DFT results

Stillinger-Weber (force field) gives Hg4SSe3 [Cm, No. 8] a unit cell volume of 437.5 Å³ and a number of formula units Z of 2.

SevenNet-l3i5 (machine-learned potential) gives Ca2MgPtPd [Imm2, No. 44] a cell volume V (Z = 2) of 227.7 Å³.

PBEsol predicts that Pd2AgSn [C2/m, No. 12] has a cell volume V (Z = 2) of 130.7 Å³ and a volume per atom of 16.34 Å³.

HSE06 gives Ga2AlPAs2 [P3m1, No. 156] a cell volume V of 132.1 Å³, a number of formula units Z of 1 and a volume per atom of 22.01 Å³.

SevenNet-0 (machine-learned potential) predicts that ScGaSe2O6F2 [Pm] has a conventional cell volume of 166.8 Å³ and a number of atoms in the cell of 12.

PET-MAD-S 1.6 (machine-learned potential) gives BaZnIn3 [I-4m2, No. 119] a unit-cell volume of 277.9 Å³ and a number of formula units Z of 2.

r2SCAN+rVV10 predicts that Sn5Se4S [C2/m] has a unit cell volume of 525.2 Å³, a number of formula units Z of 2 and a volume per atom of 26.26 Å³.

r2SCAN predicts that Ag2InAlS2Se2 [C2] has a cell volume V of 391.8 Å³ and a number of atoms in the cell of 16.

r2SCAN+U gives NiReF6 [R-3, No. 148] a volume of the conventional unit cell (hexagonal axes) of 300.7 Å³, a number of formula units Z of 3 and a volume per atom of 12.53 Å³.

r2SCAN predicts that Ba2CaB2O6 [R-3m, No. 166] has a volume of the unit cell (hexagonal axes) of 457.6 Å³ and a number of atoms in the cell of 33.

r2SCAN+D3(BJ) predicts that tetraarsenic pentasulfide (As4S5) [P2_1/m, No. 11] has a cell volume V (18 atoms) of 454.4 Å³.

PBEsol gives Zr4MnCu [P4/mmm, No. 123] a volume of the conventional unit cell of 108.7 Å³, a number of atoms in the cell of 6 and a volume per atom of 18.11 Å³.